We ran r2SCAN on Ce2OsSi3 in Fmmm and found that its volume of the conventional unit cell (Z = 8) is 968.6 Å³.